LDA gives YIr (P63/mmc) a cell volume (Z = 2) of 85.55 Å³ and a volume per atom of 21.39 Å³.